## BaMg₂Se₃ (space group Immm, no. 71), electron carriers
r²SCAN+SOC results
Seebeck coefficient at 900 K (doping 1e+18 per cm³): -534 μV/K
Seebeck coefficient at 900 K (doping 1e+19 per cm³): -337 μV/K
Seebeck coefficient at 900 K (doping 1e+20 per cm³): -157 μV/K